Computed values

## Ni4CuZn3 (P4/mmm)
r²SCAN results
M_tot per f.u.: 0.00 Bohr magnetons

## FeZn2 (Cmcm, orthorhombic)
PBEsol results
M_tot per f.u.: 2.17 Bohr magnetons